FeOsP8 in #5 | DFT (r2SCAN) | conventional cell volume 298.4 Å³ | number of atoms in the cell 20 | volume per atom 14.92 Å³